{"compound": "AlBN2", "space_group": "#160", "system": "under 6 GPa", "method": "LDA", "theoretical lowest direct bandgap [eV]": 3.946}
{"compound": "CuBiTlCl6", "space_group": "#5", "method": "r2SCAN+U+rVV10", "distance to the convex hull [meV atom⁻¹]": 54, "density [g/cm³]": 4.35, "formation energy with SOC [eV/atom]": -0.919}
{"compound": "Zn2CdBeS4", "space_group": "#160", "system": "P_S center (next to 1 Be and 3 Zn), 1 out of 16", "method": "PBEsol", "remark": "doubtful: the moment doesn't fit the electron count, so bands are partly filled on this k-mesh", "total magnetization of the cell [Bohr magnetons]": 0.556, "highest spin magnetic moment among all atomic sites [Bohr magnetons]": 0.113}
{"compound": "Zn2Ag2Ca", "space_group": "#139", "system": "In_Ag center, 1 out of 10", "method": "HSE06", "average DOS within approximately ±0.4 eV of the Fermi level [states/eV per atom]": 0.370}